Simulation summary

1. InTaN (P-3): DFT-r2SCAN formation energy -0.77 eV/atom
2. LaScIr (P4/nmm): PET-MAD-S 1.6 (machine-learned potential) (remark: doubtful: it relaxed to a cell whose proportions differ from the given one's by over 8%) formation energy -0.78 eV/atom